Simulation summary

Task: estimate the r²SCAN result for La4Ni2InGe4 in C2/m.
Answer: 11 component of the elastic stiffness tensor in Voigt notation 136 GPa, 12 component of the elastic stiffness tensor in Voigt notation 65.8 GPa, 13 component of the elastic stiffness tensor in Voigt notation 29.7 GPa, 22 component of the elastic stiffness tensor in Voigt notation 137 GPa, 23 component of the elastic stiffness tensor in Voigt notation 53.0 GPa and 33 component of the elastic stiffness tensor in Voigt notation 133 GPa

Q: What does r²SCAN+rVV10 give for Y6NiBr10 in P-1?
A: The 11 component of the elastic stiffness tensor in Voigt notation is 53.3 GPa, the 12 component of the elastic stiffness tensor in Voigt notation is 11.2 GPa, the 13 component of the elastic stiffness tensor in Voigt notation is 9.6 GPa, the 22 component of the elastic stiffness tensor in Voigt notation is 56.2 GPa, the 23 component of the elastic stiffness tensor in Voigt notation is 12.1 GPa and the 33 component of the elastic stiffness tensor in Voigt notation is 46.9 GPa.

Q: What does r²SCAN+rVV10 give for C5H9N3S in P-1?
A: The 24 component of the elastic stiffness tensor in Voigt notation is -12.2 GPa, the 25 component of the elastic stiffness tensor in Voigt notation is 7.1 GPa, the 26 component of the elastic stiffness tensor in Voigt notation is -4.9 GPa, the 34 component of the elastic stiffness tensor in Voigt notation is 1.4 GPa, the 35 component of the elastic stiffness tensor in Voigt notation is 0.7 GPa and the 36 component of the elastic stiffness tensor in Voigt notation is -1.4 GPa.

Task: estimate the r²SCAN result for Co2VSi in Fm-3m.
Answer: 11 component of the elastic stiffness tensor in Voigt notation 329 GPa, 12 component of the elastic stiffness tensor in Voigt notation 199 GPa and 44 component of the elastic stiffness tensor in Voigt notation 157 GPa

Task: estimate the r²SCAN+rVV10 result for Y6Bi3SbAs2 in C2/m.
Answer: 46 component of the elastic stiffness tensor in Voigt notation -9.6 GPa

Task: estimate the r²SCAN result for Gd8Sn3O8 in C2/m.
Answer: 44 component of the elastic stiffness tensor in Voigt notation 46.9 GPa, 55 component of the elastic stiffness tensor in Voigt notation 45.3 GPa, 66 component of the elastic stiffness tensor in Voigt notation 44.3 GPa, 15 component of the elastic stiffness tensor in Voigt notation 5.3 GPa, 25 component of the elastic stiffness tensor in Voigt notation 0.4 GPa and 35 component of the elastic stiffness tensor in Voigt notation -2.0 GPa

Task: estimate the r²SCAN result for Ca5Ag2In in I4/mcm.
Answer: 11 component of the elastic stiffness tensor in Voigt notation 49.2 GPa, 12 component of the elastic stiffness tensor in Voigt notation 27.8 GPa, 13 component of the elastic stiffness tensor in Voigt notation 23.8 GPa, 33 component of the elastic stiffness tensor in Voigt notation 43.2 GPa, 44 component of the elastic stiffness tensor in Voigt notation 17.7 GPa and 66 component of the elastic stiffness tensor in Voigt notation 22.9 GPa

Q: What does r²SCAN+U give for CuMn2Fe3(PO4)6 in P1?
A: The 24 component of the elastic stiffness tensor in Voigt notation is 9.8 GPa, the 25 component of the elastic stiffness tensor in Voigt notation is -1.0 GPa, the 26 component of the elastic stiffness tensor in Voigt notation is 23.8 GPa, the 34 component of the elastic stiffness tensor in Voigt notation is 6.6 GPa, the 35 component of the elastic stiffness tensor in Voigt notation is -16.9 GPa and the 36 component of the elastic stiffness tensor in Voigt notation is 13.7 GPa.

Task: estimate the r²SCAN result for Sr2GeS8O28 in P21/c.
Answer: 46 component of the elastic stiffness tensor in Voigt notation -0.3 GPa

Q: What does r²SCAN give for NbV2Mo2 in R-3m?
A: The 11 component of the elastic stiffness tensor in Voigt notation is 317 GPa, the 12 component of the elastic stiffness tensor in Voigt notation is 166 GPa, the 13 component of the elastic stiffness tensor in Voigt notation is 182 GPa, the 33 component of the elastic stiffness tensor in Voigt notation is 267 GPa, the 44 component of the elastic stiffness tensor in Voigt notation is 101 GPa and the 14 component of the elastic stiffness tensor in Voigt notation is 26.7 GPa.

Task: estimate the r²SCAN+U result for MgMn2O4 in I41/a.
Answer: 16 component of the elastic stiffness tensor in Voigt notation 1.9 GPa

Q: What does r²SCAN give for Ca2HfO4 in Pbam?
A: The 11 component of the elastic stiffness tensor in Voigt notation is 268 GPa, the 12 component of the elastic stiffness tensor in Voigt notation is 90.0 GPa, the 13 component of the elastic stiffness tensor in Voigt notation is 63.8 GPa, the 22 component of the elastic stiffness tensor in Voigt notation is 185 GPa, the 23 component of the elastic stiffness tensor in Voigt notation is 89.6 GPa and the 33 component of the elastic stiffness tensor in Voigt notation is 305 GPa.

Q: What does r²SCAN+rVV10 and r²SCAN give for AgZnGaSe3 in Cm?
A: The 11 component of the elastic stiffness tensor in Voigt notation is 109 GPa, the 12 component of the elastic stiffness tensor in Voigt notation is 39.0 GPa, the 13 component of the elastic stiffness tensor in Voigt notation is 50.3 GPa, the 22 component of the elastic stiffness tensor in Voigt notation is 93.3 GPa, the 23 component of the elastic stiffness tensor in Voigt notation is 47.6 GPa and the 33 component of the elastic stiffness tensor in Voigt notation is 91.9 GPa.

Task: estimate the r²SCAN+U result for NiP3O9 in Pbcm (remark: elastically unstable).
Answer: 44 component of the elastic stiffness tensor in Voigt notation 38.0 GPa, 55 component of the elastic stiffness tensor in Voigt notation 17.4 GPa and 66 component of the elastic stiffness tensor in Voigt notation -3.2 GPa

Task: estimate the r²SCAN result for monoclinic Cu2SiS3 in Cc.
Answer: 11 component of the elastic stiffness tensor in Voigt notation 152 GPa, 12 component of the elastic stiffness tensor in Voigt notation 60.2 GPa, 13 component of the elastic stiffness tensor in Voigt notation 51.9 GPa, 22 component of the elastic stiffness tensor in Voigt notation 157 GPa, 23 component of the elastic stiffness tensor in Voigt notation 53.7 GPa and 33 component of the elastic stiffness tensor in Voigt notation 157 GPa

Task: estimate the r²SCAN result for Ni6CuGa5 in Cmmm.
Answer: 44 component of the elastic stiffness tensor in Voigt notation 105 GPa, 55 component of the elastic stiffness tensor in Voigt notation 109 GPa and 66 component of the elastic stiffness tensor in Voigt notation 15.1 GPa